Calculated properties

Calculations on AlCu<sub>2</sub>Y (P6<sub>3</sub>/mmc, #194) with DFT-r2SCAN yield a DOS(E<sub>F</sub>) of 0.56 per eV per atom.

Calculations on S<sub>6</sub>Sr<sub>2</sub>Tl<sub>3</sub>U (C2/m, #12) with r2SCAN+rVV10 yield a volume of 28 A^3/atom.